Compound, Space group, Method, Remark, Result
Ge4SeS3, Pm, HSE06 + SOC, -, number density of carriers of each sign without doping at 600 K 2.6e+15 per cm³; number density of carriers of each sign without doping at 900 K 1.6e+17 per cm³
BaSi2P2, P42mc, r2SCAN + SOC, "The undoped crystal's own electrons and holes change the coefficient by 10 μV/K or more up to 10¹⁸ per cm³ at 900 K, and the second set's often at heavier doping and lower temperature too. Those values hang on the gap, and on giving electrons and holes the same relaxation time. r2SCAN usually makes a gap too narrow. HSE06 gives these bands a gap of 1.33 eV", number density of carriers of each sign without doping at 600 K 4.3e+15 per cm³; number density of carriers of each sign without doping at 900 K 2e+17 per cm³
SrAg2Te2, P-3m1, HSE06 + SOC, -, number density of carriers of each sign without doping at 900 K 1.2e+15 per cm³
AgMg2InSe4, Cm, HSE06 + SOC, -, number density of carriers of each sign without doping at 600 K 4.8e+14 per cm³; number density of carriers of each sign without doping at 900 K 3.7e+16 per cm³
tetragonal PdO, P42/mmc, r2SCAN + SOC, "The undoped crystal's own electrons and holes change the coefficient by 10 μV/K or more up to 10²¹ per cm³ at 300 K, up to 10²¹ at 600 K and up to 10²¹ at 900 K, and the second set's often at heavier doping and lower temperature too. Those values hang on the overlap, and on giving electrons and holes the same relaxation time. r2SCAN can close a real gap", number density of carriers of each sign without doping at 300 K 3.7e+20 per cm³; number density of carriers of each sign without doping at 600 K 6.1e+20 per cm³; number density of carriers of each sign without doping at 900 K 8.9e+20 per cm³
RhPS4, P-1, r2SCAN + SOC, "The undoped crystal's own electrons and holes change the coefficient by 10 μV/K or more up to 10¹⁸ per cm³ at 900 K, and the second set's often at heavier doping and lower temperature too. Those values hang on the gap, and on giving electrons and holes the same relaxation time. r2SCAN usually makes a gap too narrow. HSE06 gives these bands a gap of 2.11 eV", number density of carriers of each sign without doping at 900 K 1.6e+17 per cm³
Li3SmBi2, P-3m1, r2SCAN + SOC, "The undoped crystal's own electrons and holes change the coefficient by 10 μV/K or more up to 10²⁰ per cm³ at 300 K, up to 10²⁰ at 600 K and up to 10²⁰ at 900 K, and the second set's often at heavier doping and lower temperature too. Those values, of which some even have their sign reversed, hang on the overlap, and on giving electrons and holes the same relaxation time. r2SCAN can close a real gap. In the DFT code and without spin-orbit coupling, HSE06 gives these bands no gap", number density of carriers of each sign without doping at 300 K 1.9e+20 per cm³; number density of carriers of each sign without doping at 600 K 2.1e+20 per cm³; number density of carriers of each sign without doping at 900 K 2.6e+20 per cm³
Y4C7, P21/c, r2SCAN + SOC, "The undoped crystal's own electrons and holes change the coefficient by 10 μV/K or more up to 10¹⁹ per cm³ at 300 K, up to 10²⁰ at 600 K and up to 10²⁰ at 900 K, and the second set's often at heavier doping and lower temperature too. Those values, of which some even have their sign reversed, hang on the gap, and on giving electrons and holes the same relaxation time. r2SCAN usually makes a gap too narrow. HSE06 gives these bands a gap of 0.33 eV", number density of carriers of each sign without doping at 300 K 3.3e+18 per cm³; number density of carriers of each sign without doping at 600 K 1.5e+19 per cm³; number density of carriers of each sign without doping at 900 K 3.7e+19 per cm³
half-Heusler MgCuSb, -, HSE06 + SOC, -, number density of carriers of each sign without doping at 300 K 4.7e+20 per cm³; number density of carriers of each sign without doping at 600 K 4.9e+20 per cm³; number density of carriers of each sign without doping at 900 K 5.2e+20 per cm³
NdAgPb, P63mc, HSE06, -, number density of carriers of each sign without doping at 300 K 2.6e+20 per cm³; number density of carriers of each sign without doping at 600 K 2.8e+20 per cm³; number density of carriers of each sign without doping at 900 K 3.3e+20 per cm³
Sr5Si3, I4/mcm, r2SCAN + SOC, "The undoped crystal's own electrons and holes change the coefficient by 10 μV/K or more up to 10²¹ per cm³ at 300 K, up to 10²¹ at 600 K and up to 10²¹ at 900 K, and the second set's often at heavier doping and lower temperature too. Those values hang on the overlap, and on giving electrons and holes the same relaxation time. r2SCAN can close a real gap. HSE06 gives these bands no gap", number density of carriers of each sign without doping at 300 K 4.7e+20 per cm³; number density of carriers of each sign without doping at 600 K 5.4e+20 per cm³; number density of carriers of each sign without doping at 900 K 6.7e+20 per cm³
BaSiTe3, P-1, HSE06 + SOC, -, number density of carriers of each sign without doping at 900 K 2.7e+16 per cm³
BaPt4As6, C2/c, HSE06 + SOC, -, number density of carriers of each sign without doping at 300 K 4.8e+13 per cm³; number density of carriers of each sign without doping at 600 K 7.8e+16 per cm³; number density of carriers of each sign without doping at 900 K 1.4e+18 per cm³
Ba2Mg2P3, C2/m, r2SCAN + SOC, "The undoped crystal's own electrons and holes change the coefficient by 10 μV/K or more up to 10¹⁸ per cm³ at 600 K and up to 10¹⁹ at 900 K, and the second set's often at heavier doping and lower temperature too. Those values, of which some even have their sign reversed, hang on the gap, and on giving electrons and holes the same relaxation time. r2SCAN usually makes a gap too narrow. HSE06 gives these bands a gap of 0.94 eV", number density of carriers of each sign without doping at 300 K 4.6e+14 per cm³; number density of carriers of each sign without doping at 600 K 4e+17 per cm³; number density of carriers of each sign without doping at 900 K 4.8e+18 per cm³
TiS3, P21/m, HSE06 + SOC, -, number density of carriers of each sign without doping at 600 K 2.9e+15 per cm³; number density of carriers of each sign without doping at 900 K 1.8e+17 per cm³
Sb2S3, P21/c, r2SCAN + SOC, -, number density of carriers of each sign without doping at 900 K 5e+15 per cm³